According to r²SCAN+rVV10, Rb2TlPaBr8 (space group P2/m, no. 10) has a mean net atomic charge of Rb from Bader analysis of 0.86 e, a mean net atomic charge of Tl from Bader analysis of 0.72 e, a mean net atomic charge of Pa from Bader analysis of 2.43 e and a mean net atomic charge of Br from Bader analysis of -0.61 e. At the r2SCAN level, W6Mo5Cr (space group P-1, no. 2) shows a mean net atomic charge of W from Bader analysis of -0.13 e, a mean net atomic charge of Mo from Bader analysis of 0.09 e and a mean net atomic charge of Cr from Bader analysis of 0.35 e. At the r2SCAN level, SrGe2F11 (space group Ima2, no. 46) shows a mean net atomic charge of Sr from Bader analysis of 1.80 e, a mean net atomic charge of Ge from Bader analysis of 2.80 e and a mean net atomic charge of F from Bader analysis of -0.67 e. According to r²SCAN+rVV10, C11H9Cl2NO6 (space group P-1, no. 2) has a mean net atomic charge of C from Bader analysis of 0.49 e, a mean net atomic charge of H from Bader analysis of 0.41 e, a mean net atomic charge of O from Bader analysis of -1.21 e, a mean net atomic charge of N from Bader analysis of -1.36 e and a mean net atomic charge of Cl from Bader analysis of -0.22 e. According to r2SCAN, Mg6Rh5Ag (space group Cmmm, no. 65) has a mean net atomic charge of Mg from Bader analysis of 1.58 e, a mean net atomic charge of Rh from Bader analysis of -1.69 e and a mean net atomic charge of Ag from Bader analysis of -1.04 e. According to r2SCAN, Hf3Nb2In3 (space group Immm, no. 71) has a mean net atomic charge of Hf from Bader analysis of 0.86 e, a mean net atomic charge of Nb from Bader analysis of 0.06 e and a mean net atomic charge of In from Bader analysis of -0.89 e. According to r2SCAN, Sc2MgZr3 (space group Cmcm) has a mean net atomic charge of Sc from Bader analysis of 0.95 e, a mean net atomic charge of Mg from Bader analysis of 0.77 e and a mean net atomic charge of Zr from Bader analysis of -0.89 e. According to r2SCAN, BaAu6Ge4 (space group P1) has a mean net atomic charge of Ba from Bader analysis of 1.39 e, a mean net atomic charge of Au from Bader analysis of -0.52 e and a mean net atomic charge of Ge from Bader analysis of 0.43 e. According to r2SCAN, HfZr3CN3 (space group Pm-3m, no. 221) has a mean net atomic charge of Hf from Bader analysis of 2.08 e, a mean net atomic charge of Zr from Bader analysis of 1.99 e, a mean net atomic charge of C from Bader analysis of -2.15 e and a mean net atomic charge of N from Bader analysis of -1.97 e. At the r2SCAN level, Rb2Cd3O4 (space group C2/c, no. 15) shows a mean net atomic charge of Rb from Bader analysis of 0.83 e, a mean net atomic charge of Cd from Bader analysis of 1.12 e and a mean net atomic charge of O from Bader analysis of -1.26 e. According to r2SCAN, FePt2Au (space group R-3m, no. 166) has a mean net atomic charge of Fe from Bader analysis of 0.75 e, a mean net atomic charge of Pt from Bader analysis of -0.37 e and a mean net atomic charge of Au from Bader analysis of -0.02 e. According to r²SCAN+rVV10, C13H12N2O4 (space group P21, no. 4) has a mean net atomic charge of C from Bader analysis of 0.50 e, a mean net atomic charge of H from Bader analysis of 0.07 e, a mean net atomic charge of O from Bader analysis of -1.18 e and a mean net atomic charge of N from Bader analysis of -1.31 e. At the r2SCAN level, Cr2MnGeN (space group Pmm2, no. 25) shows a mean net atomic charge of Cr from Bader analysis of 0.92 e, a mean net atomic charge of Mn from Bader analysis of 0.87 e, a mean net atomic charge of Ge from Bader analysis of -1.01 e and a mean net atomic charge of N from Bader analysis of -1.71 e. At the r²SCAN+U level, Cr2(SO4)3 (space group R-3, no. 148) shows a mean net atomic charge of Cr from Bader analysis of 2.03 e, a mean net atomic charge of S from Bader analysis of 4.15 e and a mean net atomic charge of O from Bader analysis of -1.38 e. At the r2SCAN level, FeNi5Sb (space group P4/mmm, no. 123) shows a mean net atomic charge of Fe from Bader analysis of 0.54 e, a mean net atomic charge of Ni from Bader analysis of -0.15 e and a mean net atomic charge of Sb from Bader analysis of 0.19 e. According to r2SCAN, MgPd9Te2 (space group P4/mmm, no. 123) has a mean net atomic charge of Mg from Bader analysis of 1.61 e, a mean net atomic charge of Pd from Bader analysis of -0.26 e and a mean net atomic charge of Te from Bader analysis of 0.38 e.